We ran PET-OMat-S (machine-learned potential) on Ti2N (dititanium nitride) (space group P-3m1, no. 164) and found that its lowest zone-center optical phonon frequency (negative if imaginary) is 204.0 cm⁻¹. We ran DFT-r2SCAN on TaSi (space group Cmcm) and found that its lowest zone-center optical phonon frequency (negative if imaginary) is 141.9 cm⁻¹. When Al5Rh3 (space group Fmm2, no. 42) is calculated with DFT-PBEsol, the lowest zone-center optical phonon frequency (negative if imaginary) is -52.72 cm⁻¹. We ran LDA+U on Rb3VO4 (space group I-42m) and found that its lowest zone-center optical phonon frequency (negative if imaginary) is 25.46 cm⁻¹, its average high-frequency dielectric constant is 2.829, its isotropically averaged refractive index n(λ → ∞) is 1.682 and its extraordinary minus ordinary refractive index is 0.002. When CoFeLa2O6 (space group R-3, no. 148) is calculated with DFT-HSE06, the lowest zone-center optical phonon frequency (negative if imaginary) is 45.26 cm⁻¹. When PtTe5 (space group Cmmm, no. 65) (under an applied pressure of 4.5 GPa) is calculated with optPBE-vdW, the lowest zone-center optical phonon frequency (negative if imaginary) is 33.90 cm⁻¹. When Pd2La2O5 (space group P4_2/m, no. 84) (applied [001]–[110] shear of +3%) is calculated with DFT-r2SCAN, the lowest zone-center optical phonon frequency (negative if imaginary) is 95.78 cm⁻¹, the average high-frequency dielectric constant is 6.572 and the isotropically averaged refractive index n(λ → ∞) is 2.563. We ran DFT-HSE06 on AgCsFr2F6 (space group Fm-3m, no. 225) (remark: doubtful: the run may have ended in a false, metastable or unconverged electronic or spin state) and found that its lowest zone-center optical phonon frequency (negative if imaginary) is -2017 cm⁻¹. We ran DFT-r2SCAN on ordered Mg0.2Hg0.8S0.8Se0.2 (space group R3m, no. 160) (ε_biax = +0.8% in the (0001) plane) and found that its lowest zone-center optical phonon frequency (negative if imaginary) is 18.61 cm⁻¹. We ran MACE-MPA-0 (machine-learned potential) on C49 hafnium disilicide (under an applied pressure of 16 GPa) and found that its lowest zone-center optical phonon frequency (negative if imaginary) is 124.3 cm⁻¹. When Pd4S (space group P-421c) (+3.6% uniaxial strain along [100], other dimensions held) is calculated with PET-OMat-S (machine-learned potential), the lowest zone-center optical phonon frequency (negative if imaginary) is 34.24 cm⁻¹. We ran DFT-HSE06 on In3SbP3As (space group Amm2, no. 38) and found that its lowest zone-center optical phonon frequency (negative if imaginary) is 14.72 cm⁻¹. When NbHf2Sb (space group P4/mmm, no. 123) is calculated with AM05, the lowest zone-center optical phonon frequency (negative if imaginary) is 97.54 cm⁻¹. We ran DFT-r2SCAN on InBN2 (space group P-4m2, no. 115) (ε_biax = -0.75% in the (110) plane) and found that its lowest zone-center optical phonon frequency (negative if imaginary) is 249.6 cm⁻¹, its Tr(κL)/3 at 300 K is 28.83 W m⁻¹ K⁻¹, its lattice contribution to the thermal conductivity normal to the c axis at 300 K is 30.76 W m⁻¹ K⁻¹, its lattice thermal conductivity parallel to c (300 K) is 24.99 W m⁻¹ K⁻¹ and its average κL at 300 K (isotopically pure) is 29.01 W m⁻¹ K⁻¹. We ran MACE-MPA-0 (machine-learned potential) on Al9NbTa2 (space group Fmmm, no. 69) and found that its lowest zone-center optical phonon frequency (negative if imaginary) is 89.50 cm⁻¹. When In2Ga3P2As3 (space group Imm2) (+2% biaxial strain in the (001) plane, other dimensions held) is calculated with PET-MAD-S 1.6 (machine-learned potential), the lowest zone-center optical phonon frequency (negative if imaginary) is 52.12 cm⁻¹.